Calculated properties

Formula  Space group  Functional  Volume of the conventional unit cell (20 atoms) [Å³]  Volume per atom [Å³]
orthorhombic CsMgAgTe2  Cmme  SevenNet-0 (machine-learned potential)  767.6  38.38